DFT results

r2SCAN+rVV10 shifted to the HSE06 gap gives KAuNpS3 in Cmcm, #63 an a-axis refractive index at 589 nm of 3.12, a n (E ∥ b, λ = 589 nm) of 2.41 and a refractive index at 589 nm for light polarized along c of 3.29. r²SCAN predicts that Sr2Cu(HSeO3)2(SeO3)2 in P-1, #2 has an average vibrational frequency of the strontium atoms of 129 1/cm, an average vibrational frequency of the copper atoms of 213 1/cm, an average vibrational frequency of the hydrogen atoms of 1662 1/cm, an average vibrational frequency of the selenium atoms of 250 1/cm and an average vibrational frequency of the oxygen atoms of 423 1/cm. r2SCAN+U predicts that LiMo2O3(PO4)2 in P2_1/m, #11 has an energy above the convex hull of 3 meV atom⁻¹ and a crystallographic density D_x of 3.60 g/cm3. r2SCAN with HSE06 band edges predicts that Sn on SiGe(110) has an n-type Schottky barrier height of 0.797 eV and a p-type Schottky barrier height of 0.238 eV.